According to r2SCAN meta-GGA, cubic Sc2Co21B6 (Fm-3m) has a ΔV/V0 on H insertion of 4.3 %, a mean binding energy of hydrogen atoms in the host's interstices of -0.21 eV, a moles of H atoms taken up per mole of host formula units of 6, a decomposition energy after filling with hydrogen (negative if stable) of 120 meV per atom and a volume increment on hydrogen uptake, ΔV/N_H of 2.09 Å³.